FeVF6 in R-3 by r²SCAN (remark: doubtful: the run may have ended in a false, metastable or unconverged electronic or spin state) => ΔHf -2.93 eV per atom
Be2Cd3Te5 in I-4m2 by PET-OMat-S (machine-learned potential) => ΔHf -0.37 eV per atom
Rb3Cd2SnF9 in P-3m1 by r²SCAN => ΔHf -2.65 eV per atom
ScInO3 in P63cm by HSE06 => ΔHf -2.56 eV per atom
RuMg2H4 in Cmcm by r²SCAN => ΔHf -0.40 eV per atom
A15 PtMo3 by HSE06 => ΔHf -0.07 eV per atom
Cd0.25Zn0.75GeAs2 in I-42d, random-alloy phase by r²SCAN+rVV10 => ΔHf -0.19 eV per atom
C6H8N2O3S in P21/c by r²SCAN+rVV10 => ΔHf -0.40 eV per atom
BiScBa2O6 in Fm-3m by MACE-MPA-0 (machine-learned potential) => ΔHf -2.56 eV per atom
Os2Bi2O7 in Fd-3m by r²SCAN => ΔHf -1.14 eV per atom
Al2Cd4Y3 in C2/m by PET-OMat-S (machine-learned potential) => ΔHf -0.39 eV per atom
D03 Mg3Y by r²SCAN => ΔHf -0.10 eV per atom